Simulation summary

LiAsF6 [Fm-3m] by r2SCAN+rVV10 => crystal density 3.15 g/cm³, E_compound − E_competing phases 27 meV per atom, cohesive energy 3.85 eV atom⁻¹
Cd2MnI6 [P-31m] by r2SCAN+rVV10 => crystal density 5.47 g/cm³, E_compound − E_competing phases 3 meV per atom, cohesive energy 2.39 eV atom⁻¹
Hg2O [P21/m] by rev-vdW-DF2 => crystal density 10.06 g/cm³, E_compound − E_competing phases 63 meV per atom
ZnCr2TiO6 [R3] by r2SCAN+U => crystal density 5.19 g/cm³, E_compound − E_competing phases 69 meV per atom
SrBeO2 [I-42d] by r2SCAN => crystal density 4.75 g/cm³, E_compound − E_competing phases 179 meV per atom, cohesive energy 5.62 eV atom⁻¹
CsPd3PbSe2 [R-3m] by r2SCAN => crystal density 6.60 g/cm³, E_compound − E_competing phases 108 meV per atom, cohesive energy 3.55 eV atom⁻¹, total DOS at the Fermi energy 0.30 per eV per atom
TlCrCl3 [C2/c] by r2SCAN => crystal density 4.63 g/cm³, cohesive energy 3.23 eV atom⁻¹
NiB [Fm-3m] by PBE => crystal density 6.51 g/cm³, cohesive energy 5.21 eV atom⁻¹, total DOS at the Fermi energy 0.35 per eV per atom [experimental value: NiB (orthorhombic, Cmcm): density = 7.17 g/cm³ (theoretical density)]